Computed values

DFT-r2SCAN predicts that C3 Cs1 N3 Ni1 S3 in P21/c has a total magnetic moment per formula unit of 0.00 μB.

DFT-r2SCAN predicts that Ca1 In2 N4 Sn1 in I-42m has a total spin moment of 0.00 μB per formula unit.